We ran PET-MAD-S 1.6+D3(BJ) (machine-learned potential) on CaSnF$_4$ (P4/nmm) and found that its unit-cell volume (12 atoms) is 174.0 Å³.